Calculated properties

When RuPtAl in Cmcm is calculated with PBEsol, the DOS near E$_F$ (about ±0.2 eV) is 0.856 states/eV per atom.

When NiIrZrSi$_2$ in I$\bar{4}$m2, no. 119 (in the ZrCoNiSi$_2$ lattice) is calculated with r2SCAN, the DOS near E$_F$ (about ±0.2 eV) is 0.514 states/eV per atom.

We ran LDA on AlRh$_2$Nb in Fm$\bar{3}$m, no. 225 and found that its DOS near E$_F$ (about ±0.2 eV) is 1.272 states/eV per atom and its mean Fermi velocity ⟨v$_F$⟩ is 2.137 10⁵ m/s.

When a slab model of the (0001) surface of Ag$_3$Au$_2$ (around 12 Å thick, {111} surface in the parent cubic setting, substitutional Pd on the outermost Ag sites) is calculated with PBEsol, the DOS near E$_F$ (about ±0.2 eV) is 0.568 states/eV per atom.

We ran r2SCAN on Mg3Lu4Al in P4/mmm (+1.2% biaxial strain in the (001) plane) and found that its DOS near E$_F$ (about ±0.2 eV) is 0.720 states/eV per atom, its E$_{strain}$ is 1.335 meV per atom and its mean in-plane stress σ$_∥$ (positive = tensile) is 0.808 GPa.

When ReV in Imma, no. 74 is calculated with SCAN, the DOS near E$_F$ (about ±0.2 eV) is 0.484 states/eV per atom and the mean Fermi velocity ⟨v$_F$⟩ is 6.048 10⁵ m/s.

When CoFe$_4$ in Fmmm, no. 69 is calculated with r2SCAN+rVV10, the DOS near E$_F$ (about ±0.2 eV) is 0.485 states/eV per atom, the spin polarisation of the electronic states near the Fermi level is -47.58 % and the maximum atom-resolved spin moment is 2.793 μB.

We ran SOGGA on WMoHfN$_3$ in Imm2, no. 44 (5 GPa) and found that its DOS near E$_F$ (about ±0.2 eV) is 0.525 states/eV per atom.